| Formula | Symmetry | Method | Remark | Result |
|---|---|---|---|---|
| CdI₂Mg₃N₂ | Cmm2, No. 35 | PET-OMat-S (machine-learned potential) | - | unit cell volume 367.3 Å³; number of formula units Z 2 |
| BaPtSe | P6₃/mmc, No. 194 | DFT-PBEsol | - | unit cell volume 149.5 Å³; number of formula units Z 2 |
| GeSi₃Sn₄ | Pmm2, No. 25 | DFT-PBE | - | unit cell volume (8 atoms) 226.7 Å³; volume per atom 28.34 Å³ |
| Ir₃S₈ | R3̄, No. 148 | DFT (r2SCAN) | - | unit cell volume (hexagonal axes, Z = 3) 552.2 Å³; volume per atom 16.73 Å³ |
| FeLiSe₂ | I4̄2d, No. 122 | MACE-MPA-0 (machine-learned potential) | not the ground state | unit cell volume (Z = 4) 366.0 Å³ |
| Cd₃Cl₄HgTl₄ | I4̄2m, No. 121 | hybrid DFT (HSE06) | - | unit cell volume 756.8 Å³; number of formula units Z 2 |
| Mg2Si | Fm-3m | PET-MAD-S 1.6 (machine-learned potential) | - | unit cell volume 253.6 Å³; number of atoms in the cell 12 |
| KLiO₄W | I4̄, No. 82 | DFT-PBEsol | - | unit cell volume 265.2 Å³; number of atoms in the cell 14 |
| 1T-S₂Ti | - | r2SCAN+rVV10 | - | unit cell volume 57.84 Å³; number of atoms in the cell 3 |
| F₈FeRu | C2/m, No. 12 | DFT (r2SCAN) | - | unit cell volume 622.0 Å³; number of formula units Z 4; volume per atom 15.55 Å³ |
| ScLaSe3 | P21/m | hybrid DFT (HSE06) | - | unit cell volume 273.3 Å³; number of atoms in the cell 10 |
| BInNSb | R3m, No. 160 | PET-OMAD-S (machine-learned potential) | - | unit cell volume (hexagonal axes) 204.1 Å³; number of atoms in the cell 12 |